Calculated properties

r2SCAN with HSE06 band edges gives a S monovacancy in PrHo3S6 in P21/m (site 2e at 0.48 0.25 0.11, in the growth that favours it most) (remark: further charges may be stable) a defect formation energy at the valence band maximum (q = +2) of -1.72 eV, a defect formation energy at the valence band maximum (q = +1) of -0.09 eV and a defect formation energy at the valence band maximum (q = 0) of 1.66 eV.

r2SCAN with HSE06 band edges gives an O monovacancy in AgC3O5N5 in P21/c (site 4e at 0.1 0.66 0.47, in equilibrium with the phases into which the crystal would decompose) (remark: Its formation energy is below zero at every Fermi level, so either the crystal takes up this defect in bulk, or a competing phase that would limit it isn't listed) a defect formation energy at the valence band maximum (q = +1) of -1.89 eV and a defect formation energy at the valence band maximum (q = 0) of -1.16 eV.

r2SCAN+rVV10 with HSE06 band edges predicts that substitutional F on the S site in BiIn3S4 in Cc (site 4a at 0.37 0.22 0.07, in the growth that favours it most) has a defect formation energy at the valence band maximum (q = +1) of -1.09 eV, a defect formation energy at the valence band maximum (q = 0) of 0.10 eV and a defect formation energy at the valence band maximum (q = -1) of 1.81 eV.

r2SCAN+rVV10 with HSE06 band edges gives an O monovacancy in alpha-Bi2O2(SeO3) (site 4a at 0 0 0.25, in the growth that favours it most) (remark: further charges may be stable) a defect formation energy at the valence band maximum (q = +2) of -3.00 eV, a defect formation energy at the valence band maximum (q = +1) of 0.09 eV and a defect formation energy at the valence band maximum (q = 0) of 2.37 eV.

r2SCAN+rVV10 with HSE06 band edges gives Pm on Hg's site in HgCd3Cl8 in R-3m (in equilibrium with the phases into which the crystal would decompose) a defect formation energy at the valence band maximum (q = +1) of -1.19 eV and a defect formation energy at the valence band maximum (q = -1) of 5.24 eV.

r2SCAN with HSE06 band edges gives an Al self-interstitial in chalcopyrite CuAlS2 (in the growth that favours it most) a defect formation energy at the valence band maximum (q = -3) of 15.62 eV.

r2SCAN with HSE06 band edges gives a Ge self-interstitial in Sn3GeO8 in Immm (in the growth that favours it most) (remark: further charges may be stable) a defect formation energy at the valence band maximum (q = +4) of -6.23 eV, a defect formation energy at the valence band maximum (q = +3) of -4.28 eV, a defect formation energy at the valence band maximum (q = +2) of -2.71 eV and a defect formation energy at the valence band maximum (q = 0) of 2.94 eV.

r2SCAN with HSE06 band edges predicts that substitutional F on the O site in orthorhombic CaTiO3 (site 4c at 0.48 0.25 0.58, in the growth that favours it most) (remark: further charges may be stable; By its imaginary polar vibration the perfect crystal would distort at 0 K, and these numbers are for the undistorted form) has a defect formation energy at the valence band maximum (q = +1) of -3.55 eV and a defect formation energy at the valence band maximum (q = 0) of 0.38 eV.

r2SCAN with HSE06 band edges predicts that a Ca-on-Ga antisite in Ca3Ga2N4 in C2/c (in the growth that favours it most) (remark: further charges may be stable) has a defect formation energy at the valence band maximum (q = 0) of 2.59 eV and a defect formation energy at the valence band maximum (q = -1) of 3.26 eV.

r2SCAN+rVV10 with HSE06 band edges gives interstitial H in BaPdTe in I41md (in the growth that favours it most) a defect formation energy at the valence band maximum (q = +1) of 1.20 eV, a defect formation energy at the valence band maximum (q = 0) of 1.12 eV and a defect formation energy at the valence band maximum (q = -1) of 1.14 eV.

r2SCAN with HSE06 band edges predicts that a S monovacancy in HP2-SiS2 in P21/c (site 4e at 0.41 0.14 0.58, in the growth that favours it most) has a defect formation energy at the valence band maximum (q = +2) of -0.31 eV, a defect formation energy at the valence band maximum (q = +1) of 1.38 eV, a defect formation energy at the valence band maximum (q = 0) of 1.42 eV, a defect formation energy at the valence band maximum (q = -1) of 4.83 eV and a defect formation energy at the valence band maximum (q = -2) of 8.67 eV.

r2SCAN with HSE06 band edges predicts that substitutional Br on the S site in AgPS in Pnma (in the growth that favours it most) has a defect formation energy at the valence band maximum (q = +1) of 0.93 eV, a defect formation energy at the valence band maximum (q = 0) of 1.34 eV and a defect formation energy at the valence band maximum (q = -1) of 1.93 eV.

r2SCAN with HSE06 band edges gives substitutional Al on the Sn site in MgBeSn2P4 in I-4 (site 2b at 0 0 0.5, in the growth that favours it most) (remark: further charges may be stable) a defect formation energy at the valence band maximum (q = 0) of 1.29 eV and a defect formation energy at the valence band maximum (q = -1) of 1.39 eV.

r2SCAN+rVV10 with HSE06 band edges gives a H interstitial defect in chalcostibite CuSbS2 (in the growth that favours it most) a defect formation energy at the valence band maximum (q = +1) of 0.66 eV, a defect formation energy at the valence band maximum (q = 0) of 2.04 eV and a defect formation energy at the valence band maximum (q = -1) of 2.78 eV.

r2SCAN with HSE06 band edges predicts that a P-on-As antisite in ZnSnAsP in I212121 (in the growth that favours it most) has a defect formation energy at the valence band maximum (q = 0) of -0.04 eV.

r2SCAN+rVV10 with HSE06 band edges predicts that Ag on Hg's site in beta-HgS in F-43m (in the growth that favours it most) has a defect formation energy at the valence band maximum (q = +1) of 1.06 eV, a defect formation energy at the valence band maximum (q = 0) of 0.89 eV and a defect formation energy at the valence band maximum (q = -1) of 1.00 eV.

r2SCAN+rVV10 with HSE06 band edges gives substitutional Al on the Zn site in CdZnSe2 in Cm (site 2a at 0.49 0 0.48, in the growth that favours it most) a defect formation energy at the valence band maximum (q = +1) of -1.35 eV and a defect formation energy at the valence band maximum (q = 0) of 0.48 eV.

r2SCAN with HSE06 band edges predicts that Zn on Ga's site in CuMg2GaSe4 in I-42m (in the growth that favours it most) (remark: further charges may be stable) has a defect formation energy at the valence band maximum (q = 0) of 0.82 eV and a defect formation energy at the valence band maximum (q = -1) of 1.35 eV.

r2SCAN+rVV10 with HSE06 band edges predicts that substitutional C on the O site in Te2SO7 in Pmn21 (site 2a at 0 0.36 0.78, in the growth that favours it most) (remark: The perfect crystal gains by a distortion that a defect or a carrier set off in another calculation, so it is probably unstable at 0 K, and these numbers are for the undistorted form) has a defect formation energy at the valence band maximum (q = +2) of 0.21 eV, a defect formation energy at the valence band maximum (q = +1) of 2.25 eV, a defect formation energy at the valence band maximum (q = 0) of 4.36 eV, a defect formation energy at the valence band maximum (q = -1) of 6.54 eV and a defect formation energy at the valence band maximum (q = -2) of 8.98 eV.

r2SCAN+rVV10 with HSE06 band edges predicts that a Rb-on-Tl antisite in Rb3Tl2I5 in C2/m (in the growth that favours it most) has a defect formation energy at the valence band maximum (q = 0) of 0.00 eV.

r2SCAN+rVV10 with HSE06 band edges predicts that substitutional I on the Te site in B1 PbTe (in the growth that favours it most) has a defect formation energy at the valence band maximum (q = +1) of -0.64 eV and a defect formation energy at the valence band maximum (q = 0) of 0.51 eV.

r2SCAN+rVV10 with HSE06 band edges predicts that O vacancy in SbPO4 in P21/m (site 4f at 0.18 0.57 0.23, in the growth that favours it most) (remark: further charges may be stable) has a defect formation energy at the valence band maximum (q = +2) of -3.12 eV, a defect formation energy at the valence band maximum (q = +1) of -0.34 eV and a defect formation energy at the valence band maximum (q = 0) of 1.42 eV.

r2SCAN with HSE06 band edges gives a Ca self-interstitial in CaAg2O4 in I41/a (in equilibrium with the phases into which the crystal would decompose) (remark: further charges may be stable) a defect formation energy at the valence band maximum (q = +1) of 2.56 eV and a defect formation energy at the valence band maximum (q = 0) of 4.34 eV.

r2SCAN+rVV10 with HSE06 band edges gives substitutional Li on the Zn site in Zn3In2Se6 in R3 (in the growth that favours it most) (remark: further charges may be stable) a defect formation energy at the valence band maximum (q = +1) of 1.57 eV, a defect formation energy at the valence band maximum (q = 0) of 0.75 eV and a defect formation energy at the valence band maximum (q = -1) of 1.40 eV.

r2SCAN+rVV10 with HSE06 band edges gives substitutional C on the As site in CdIn4As4Se in R3m (site 3a at 0 0 0.25, in the growth that favours it most) a defect formation energy at the valence band maximum (q = 0) of 2.53 eV and a defect formation energy at the valence band maximum (q = -1) of 2.57 eV.

r2SCAN with HSE06 band edges gives S on Se's site in Ag2Ga2SeS3 in C2 (in the growth that favours it most) a defect formation energy at the valence band maximum (q = 0) of 0.00 eV.

r2SCAN+rVV10 with HSE06 band edges gives substitutional Cr on the Sn site in Mg2Sn2As3P in C2 (in the growth that favours it most) a defect formation energy at the valence band maximum (q = +2) of 2.56 eV, a defect formation energy at the valence band maximum (q = +1) of 1.89 eV, a defect formation energy at the valence band maximum (q = 0) of 1.93 eV, a defect formation energy at the valence band maximum (q = -1) of 2.97 eV, a defect formation energy at the valence band maximum (q = -2) of 4.63 eV and a defect formation energy at the valence band maximum (q = -3) of 6.83 eV.

r2SCAN with HSE06 band edges gives substitutional F on the O site in Ba2Nb2O7 in Cmc21 (site 4a at 0 0.3 0.21, in the growth that favours it most) a defect formation energy at the valence band maximum (q = +1) of -2.91 eV and a defect formation energy at the valence band maximum (q = -1) of 4.82 eV.

r2SCAN with HSE06 band edges predicts that Ge on Ti's site in TiGe2O6 in C2/c (in the growth that favours it most) (remark: further charges may be stable) has a defect formation energy at the valence band maximum (q = +2) of -0.44 eV, a defect formation energy at the valence band maximum (q = +1) of -0.56 eV and a defect formation energy at the valence band maximum (q = 0) of 0.44 eV.

r2SCAN with HSE06 band edges gives N vacancy in antiperovskite Ca3BiN in Pm-3m (in the growth that favours it most) (remark: further charges may be stable) a defect formation energy at the valence band maximum (q = +3) of -0.82 eV, a defect formation energy at the valence band maximum (q = +2) of -1.43 eV, a defect formation energy at the valence band maximum (q = +1) of -0.91 eV and a defect formation energy at the valence band maximum (q = 0) of 0.13 eV.

r2SCAN with HSE06 band edges gives a Fe interstitial defect in rhombohedral YOF in R-3m (in the growth that favours it most) (remark: further charges may be stable) a defect formation energy at the valence band maximum (q = +4) of -5.09 eV, a defect formation energy at the valence band maximum (q = +3) of -4.12 eV, a defect formation energy at the valence band maximum (q = +2) of -2.53 eV, a defect formation energy at the valence band maximum (q = +1) of 0.14 eV and a defect formation energy at the valence band maximum (q = 0) of 5.59 eV.

r2SCAN with HSE06 band edges predicts that Be on Y's site in cubic Y2O3 in Ia-3 (site 8a at 0 0 0, in the growth that favours it most) has a defect formation energy at the valence band maximum (q = +3) of 1.16 eV, a defect formation energy at the valence band maximum (q = +2) of 1.88 eV, a defect formation energy at the valence band maximum (q = 0) of 3.65 eV and a defect formation energy at the valence band maximum (q = -1) of 5.18 eV.